Computed values

## CsBiGeO₄ (space group P2₁/m)
r²SCAN shifted to the HSE06 gap results
refractive index n for 589 nm light polarised at 5° to the c axis: 1.85
RI at 589 nm (along b): 1.86
refractive index n for 589 nm light polarised nearly normal to the b–c plane: 1.91

## Rb3NaTiO4 (space group P21/c)
r²SCAN shifted to the HSE06 gap results
refractive index n for 589 nm light polarised at 11° to the c axis: 1.73
RI at 589 nm (along b): 1.73
n (λ = 589 nm, E at 33° to a): 1.74